{"compound": "In2Al2PBi3", "space_group": "R3m, rhombohedral", "method": "PBEsol", "unit cell volume (hexagonal axes, 24 atoms) [Å³]": 756.9, "volume per atom [Å³]": 31.54}
{"compound": "SrLa2AlN", "space_group": "P4/mmm", "method": "r2SCAN", "unit cell volume [Å³]": 135.8, "number of formula units Z": 1}
{"compound": "Ti2NiSn", "space_group": "P-4m2", "method": "r2SCAN", "unit cell volume [Å³]": 341.0, "number of formula units Z": 5}
{"compound": "Y3ScGe4", "space_group": "Cm, monoclinic", "method": "r2SCAN", "unit cell volume [Å³]": 350.0, "number of atoms in the cell": 16}